Computed values

Ti2Cr2C3 (C2/m) | MACE-MPA-0 (machine-learned potential) | conventional cell volume (14 atoms): 143.4 Å³ | volume per atom: 10.24 Å³
Ca2ZrSnO6 (P4/mmm) | GGA-PBEsol | volume of the conventional unit cell (10 atoms): 134.2 Å³
SiGeS4 (I-4) | r²SCAN | unit cell volume (12 atoms): 278.2 Å³
cubic perovskite strontium stannate | GGA-PBE | unit-cell volume (5 atoms): 69.51 Å³